{"formula": "Hf2Zr2NbN5", "sg": "#166", "xc": "GGA-PBEsol", "volume of the conventional unit cell (hexagonal axes) [Å³]": 341.5, "number of formula units Z": 3}
{"formula": "TaWMo2S8", "sg": "Imm2", "xc": "PBE+D3(BJ)", "unit cell volume [Å³]": 423.3, "number of atoms in the cell": 24, "volume per atom [Å³]": 17.64}
{"formula": "Cs3K2Ti8O18", "sg": "Pm", "xc": "r²SCAN", "unit cell volume (31 atoms) [Å³]": 476.8}
{"formula": "GaAlNP", "sg": "#160", "xc": "WC", "unit-cell volume (hexagonal axes) [Å³]": 185.8, "number of atoms in the cell": 12}
{"formula": "SiTe", "sg": "#36", "xc": "r²SCAN+rVV10", "volume of the unit cell [Å³]": 229.3, "number of formula units Z": 4}
{"formula": "GaGeTe", "sg": "P-3m1", "xc": "HSE06+D3", "conventional cell volume [Å³]": 169.6, "number of formula units Z": 2}
{"formula": "Pb3C", "sg": "#67", "xc": "rev-vdW-DF2", "cell volume [Å³]": 449.1, "number of formula units Z": 4, "volume per atom [Å³]": 28.07}
{"formula": "HfTiSn2C4", "sg": "#156", "xc": "PET-OMAD-S (machine-learned potential)", "unit cell volume (8 atoms) [Å³]": 121.2}